Compound & Symmetry & Functional & Remark & Result \\
\hline
BaRuZn$_{2}$Ga & #123 & DFT (r2SCAN) & - & compression modulus 74 GPa \\
ScAu$_{4}$In & #12 & DFT (r2SCAN) & - & spectral reflectance R(λ) at 450 nm 53 %; spectral reflectance R(λ) at 550 nm 60 %; spectral reflectance R(λ) at 633 nm 62 %; spectral reflectance R(λ) at 650 nm 62 % \\
Pd$_{9}$AgBi$_{2}$ & #123 & DFT (r2SCAN) & - & principal component of the electric field gradient at the silver site 0.58 ×10²¹ V/m²; Ag quadrupolar asymmetry parameter η$_{Q}$ 0.00; principal component of the electric field gradient at the bismuth site -3.44 ×10²¹ V/m²; Bi quadrupolar asymmetry parameter η$_{Q}$ 0.00; Bi NQCC (absolute value) 35.1 MHz; highest NQR transition frequency for Bi 5.85 MHz \\
BaCaMgSbAs & #36 & r2SCAN+rVV10 & - & constant-volume specific heat (Cv, 298 K) 0.299 J/(g K) \\
ErAsTe & #62 & DFT (r2SCAN) & - & principal component of the electric field gradient at the arsenic site -27.9 ×10²¹ V/m²; As quadrupolar asymmetry parameter η$_{Q}$ 0.34; As NQCC (absolute value) 210 MHz; highest NQR transition frequency for As 107 MHz; principal component of the electric field gradient at the tellurium site 5.89 ×10²¹ V/m²; Te quadrupolar asymmetry parameter η$_{Q}$ 0.28 \\
PbB$_{4}$O$_{7}$ & #31 & vdW-DF-cx & - & calculated direct gap E$_{g}$^dir 4.94 eV \\
In$_{6}$BrCl$_{5}$ & #12 & r2SCAN+rVV10 & - & principal component of the electric field gradient at the bromine site -9.69 ×10²¹ V/m²; Br quadrupolar asymmetry parameter η$_{Q}$ 0.15; Br NQCC (absolute value) 72.4 MHz; highest NQR transition frequency for Br 36.3 MHz \\
ReVB$_{2}$ & #38 & r2SCAN+rVV10 & - & average DOS within approximately ±0.2 eV of the Fermi level 0.461 states/eV per atom; average band velocity magnitude at E$_{F}$ 5.029 10⁵ m/s \\
Sr4N2HBr & R-3m & DFT (r2SCAN) & without LO-TO splitting & top zone-centre optical mode 768 cm⁻¹ \\
La$_{3}$ZnGaSe$_{7}$ & #173 & r2SCAN+rVV10 & - & compression modulus 53 GPa \\
C$_{2}$H$_{3}$N$_{3}$O$_{5}$SZn$_{2}$ & #62 & r2SCAN+rVV10 & - & number of electrons in occupied 3d states per Zn atom 9.9; VBM-referenced center of mass of the occupied Zn 3d partial DOS -4.40 eV; number of electrons in occupied 2p states per C atom 2.5; VBM-referenced center of mass of the occupied C 2p partial DOS -5.29 eV; number of electrons in occupied 2p states per O atom 5.0; VBM-referenced center of mass of the occupied O 2p partial DOS -3.42 eV \\
C$_{7}$H$_{5}$ClN$_{4}$O & #14 & r2SCAN+rVV10 & - & average volume per atom 10.9 Å³ per atom \\